First-principles data

When B₄FeW (P6̄m2) is calculated with r²SCAN, the free-carrier plasma energy without interband screening is 2.24 eV, the lowest principal unscreened plasma frequency is 1.77 eV, the solar absorptance αs (opaque) is 46 %, the luminous transmittance of a 10 nm thick film is 23 %, the spectral width of the hyperbolic regime is 0.00 eV and the avg. Im ε_inter for λ from 800 to 2500 nm is 46. We ran r²SCAN on Sc3IrO (Cmcm) and found that its free-carrier plasma energy without interband screening is 2.38 eV, its lowest principal unscreened plasma frequency is 1.88 eV, its lowest plasmon excitation energy is 8.66 eV, its localised surface plasmon Q factor (−ε1/ε2) for 633 nm light is 0.06, its solar absorptance αs (opaque) is 50 % and its luminous transmittance of a 10 nm thick film is 38 %. When As₈Au₃Ni (R3̄) is calculated with r²SCAN, the free-carrier plasma energy without interband screening is 4.67 eV, the lowest principal unscreened plasma frequency is 4.53 eV, the lowest plasmon excitation energy is 18.59 eV, the solar absorptance αs (opaque) is 41 %, the luminous transmittance of a 10 nm thick film is 15 % and the spectral width of the hyperbolic regime is 0.00 eV. When In₄IrMg (Pmma) is calculated with r²SCAN, the free-carrier plasma energy without interband screening is 4.09 eV, the lowest principal unscreened plasma frequency is 3.67 eV, the lowest plasmon excitation energy is 12.69 eV, the localised surface plasmon Q factor (−ε1/ε2) for 633 nm light is 0.02, the solar absorptance αs (opaque) is 39 % and the luminous transmittance of a 10 nm thick film is 14 %. We ran r²SCAN on GaHfMn₄ (F4̄3m) and found that its free-carrier plasma energy without interband screening is 2.02 eV, its lowest plasmon excitation energy is 16.36 eV, its localised surface plasmon Q factor (−ε1/ε2) for 633 nm light is 0.21, its solar absorptance αs (opaque) is 38 %, its luminous transmittance of a 10 nm thick film is 18 % and its avg. Im ε_inter for λ from 800 to 2500 nm is 51. When Fe2Rh3 (I4/mmm) is calculated with r²SCAN, the free-carrier plasma energy without interband screening is 5.12 eV, the lowest principal unscreened plasma frequency is 4.53 eV, the lowest plasmon excitation energy is 8.64 eV, the localised surface plasmon Q factor (−ε1/ε2) for 633 nm light is 0.10, the solar absorptance αs (opaque) is 38 % and the luminous transmittance of a 10 nm thick film is 16 %. When Sr3Pd4Zn2 (C2/m) is calculated with r²SCAN, the free-carrier plasma energy without interband screening is 4.26 eV, the lowest principal unscreened plasma frequency is 3.35 eV, the lowest plasmon excitation energy is 7.02 eV, the localised surface plasmon Q factor (−ε1/ε2) for 633 nm light is 0.46, the solar absorptance αs (opaque) is 40 % and the luminous transmittance of a 10 nm thick film is 45 %. We ran r²SCAN on Ga₂PdYZn (I4̄m2) and found that its free-carrier plasma energy without interband screening is 5.77 eV, its lowest principal unscreened plasma frequency is 5.53 eV, its lowest plasmon excitation energy is 13.92 eV, its localised surface plasmon Q factor (−ε1/ε2) for 633 nm light is 0.96, its solar absorptance αs (opaque) is 36 % and its luminous transmittance of a 10 nm thick film is 48 %. When Ga₃Ru₂Sr (Cmcm) is calculated with r²SCAN, the free-carrier plasma energy without interband screening is 3.36 eV, the lowest principal unscreened plasma frequency is 2.46 eV, the lowest plasmon excitation energy is 14.67 eV, the localised surface plasmon Q factor (−ε1/ε2) for 633 nm light is 0.50, the solar absorptance αs (opaque) is 41 % and the luminous transmittance of a 10 nm thick film is 43 %. We ran r²SCAN on Rh₂TaZr (Amm2) and found that its free-carrier plasma energy without interband screening is 4.09 eV, its lowest principal unscreened plasma frequency is 2.93 eV, its lowest plasmon excitation energy is 12.94 eV, its solar absorptance αs (opaque) is 43 %, its luminous transmittance of a 10 nm thick film is 19 % and its spectral width of the hyperbolic regime is 0.00 eV. When FePdTi₂ (P4/mmm) is calculated with r²SCAN, the free-carrier plasma energy without interband screening is 4.20 eV, the lowest principal unscreened plasma frequency is 2.56 eV, the lowest plasmon excitation energy is 12.18 eV, the solar absorptance αs (opaque) is 41 %, the luminous transmittance of a 10 nm thick film is 26 % and the spectral width of the hyperbolic regime is 0.00 eV. When Sc₅Se₅Si (C2/m) is calculated with r²SCAN, the free-carrier plasma energy without interband screening is 2.83 eV, the lowest principal unscreened plasma frequency is 2.55 eV, the lowest plasmon excitation energy is 0.90 eV, the transparency window width above the plasmon energy is 0.12 eV, the solar absorptance αs (opaque) is 66 % and the luminous transmittance of a 10 nm thick film is 47 %.